Computed values

## hexagonal Pt6SiGe2 (P-6)
PBE results
E_form: -0.43 eV/atom

## hexagonal RbLiS (P6_3/mmc)
PBE results
E_form: -1.15 eV/atom

## monoclinic K2Mg3Sn3O10 (C2/m), nonmagnetic calculation
r2SCAN results
E_form: -2.14 eV/atom

## half-Heusler HfPtGe (F-43m)
r2SCAN results
E_form: -1.09 eV/atom